Computed values

[r2SCAN+rVV10] triclinic C20H24CuN18O8 in #2: distance to the next valence band of its spin = 0.34 eV, distance to the valence top of the other spin = 0.35 eV
[r2SCAN+U] Fe5Sn(PO4)6 in R3: net spin moment (with spin-orbit coupling) = 4.00 μB per formula unit
[r2SCAN+U shifted to the HSE06 gap] monoclinic BaMn2Fe4O11 in #9: refractive index at long wavelengths = 2.39, electronic permittivity = 5.71, refractive index at 589 nm = 2.55, birefringence at long wavelengths = 0.150, birefringence at 589 nm = 0.168, onset of direct absorption at 1 per μm = 2.78 eV
[r2SCAN] tetragonal TiNi5Zn2 in #139: mean Bader basin volume (Ti) = 8.9 Å³, mean Bader basin volume (Ni) = 12.2 Å³, mean Bader basin volume (Zn) = 11.1 Å³
[r2SCAN+rVV10] C10H11BrN4 in P-1: elastic constant (C11) = 22.5 GPa, elastic constant (C12) = 9.9 GPa, elastic constant (C13) = 8.4 GPa, elastic constant (C22) = 17.4 GPa, elastic constant (C23) = 12.9 GPa, elastic constant (C33) = 19.1 GPa
[r2SCAN] tetragonal Ba2InGa4Sn3 in #115: states at Fermi level with spin-orbit coupling = 0.28 per eV per atom
[HSE06] monoclinic Rb2Li2P2S6 in #12: calculated band gap = 3.49 eV
[r2SCAN+rVV10 with HSE06 band edges] 2H-tungsten diselenide in #194, Ru at an interstitial site (Ru_i): transition level above valence band (+2/+1) = 0.22 eV, transition level below conduction band (+2/+1) = 1.28 eV, transition level above valence band (+1/0) = 0.50 eV, transition level below conduction band (+1/0) = 1.00 eV, transition level above valence band (0/-1) = 0.90 eV, transition level below conduction band (0/-1) = 0.60 eV
[r2SCAN] monoclinic HgSi29N40 in #6: largest atomic moment = 0.45 μB, magnetisation = 0.00 T, lead of parallel spins over the best other order = -6 meV per magnetic atom
[r2SCAN] monoclinic CuMoO3 in #11: volume = 13.3 Å³/atom
[TASK] tetragonal LiCa2PSe in #123 (remark: doubtful): electron effective mass = 0.47 m_e
[r2SCAN] YPd6Sn in P4/mmm: interband ε2 (0.5 eV) = 23, interband ε2 (0.75 eV) = 20, interband ε2 (1 eV) = 28, interband ε2 (1.25 eV) = 35, interband ε2 (1.5 eV) = 32, interband ε2 (2 eV) = 28
[r2SCAN] orthorhombic Sr3MgZn3 in #63: magnetisation = 0.019 T, spin polarisation at Fermi level = 0.0 %
[r2SCAN] monoclinic CsBaCuF6 in #12: distance to the next valence band of its spin = 0.00 eV
[r2SCAN] tetragonal Ba2IrN2 in #139: bulk modulus = 63 GPa
[PET-MAD-S 1.6 (machine-learned potential)] cubic Ag4Si in #229: lowest optical phonon at the zone centre (negative if imaginary) = -33.84 cm⁻¹
[r2SCAN+rVV10] La3Co2Sn7 in Cmmm: largest atomic moment = 0.65 μB, magnetisation = 0.05 T, size of the spin polarisation at Fermi level = 26 %
[r2SCAN+rVV10 with HSE06 band edges] orthorhombic LiMg2InSe4 in #31, Li antisite on the Mg site (Li_Mg), growth conditions most conducive to defect formation: formation energy with Fermi level in mid gap = 0.29 eV
[r2SCAN] LuZrTi2P2 in I4mm: elastic constant C33 = 263.9 GPa, elastic constant C44 = 95.99 GPa, Poisson's ratio (Hill average) = 0.236, longitudinal speed of sound in a polycrystal = 6.050 km/s, transverse speed of sound in a polycrystal = 3.556 km/s, elastic Debye temperature = 455.6 K
[r2SCAN+rVV10] tetragonal Cs2GeBr2Cl4 in #139: electrons per atom (filled shells, Cs 5p) = 6.0, band centre from the valence band top (filled shells, Cs 5p) = -6.16 eV, electrons per atom (filled shells, Ge 4s) = 1.2, band centre from the valence band top (filled shells, Ge 4s) = -9.05 eV, electrons per atom (filled shells, Ge 4p) = 2.0, electrons per atom (filled shells, Br 4p) = 5.4
[HSE06] wurtzite ZnO in P63mc, Cu on Zn's site next to interstitial Li: binding energy (positive if they attract) (Fermi level at the valence band's top) = -0.04 eV, binding energy (positive if they attract) (Fermi level at mid-gap) = 0.16 eV, binding energy (positive if they attract) (Fermi level at the conduction band's bottom) = 1.06 eV, binding energy (positive if they attract) (between neutral defects) = 1.06 eV
[r2SCAN+rVV10 shifted to the HSE06 gap] orthorhombic CsLuZnSe3 in #63: onset of direct absorption at 1 per μm = 3.22 eV, calculated onset above band gap = 0.15 eV, onset of direct absorption at 10 per μm = 3.87 eV, direct absorption at 589 nm = 0.00 per μm, efficiency of an ideal solar cell 0.5 μm thick by direct absorption = 2.4 %
[optB86b-vdW] A15 Ta3Au, Ta-site Na (Na_Ta), 1/24 substitution: density of states within about 0.4 eV of the Fermi level = 0.990 states/eV per atom
[r2SCAN] orthorhombic CaY2Zn4Si4 in #71: electrons per atom (filled shells, Y 4d) = 2.4, band centre from the Fermi level (filled shells, Y 4d) = -2.56 eV, electrons per atom (filled shells, Zn 3d) = 9.9, band centre from the Fermi level (filled shells, Zn 3d) = -8.05 eV, electrons per atom (filled shells, Si 3p) = 3.7, band centre from the Fermi level (filled shells, Si 3p) = -3.25 eV